Computed values

Task: estimate the r2SCAN+U+rVV10 result for K3CaMn2Br9 [P-3m1].
Answer: net magnetic moment μ 0.00 μ_B/atom

Task: estimate the r2SCAN+rVV10 result for NiCo₃S₄ [Cm, monoclinic].
Answer: density 5.30 g/cm^3, decomposition energy (negative if stable) 58 meV per atom, atomization energy per atom 4.47 eV per atom and N(EF) 0.33 per eV per atom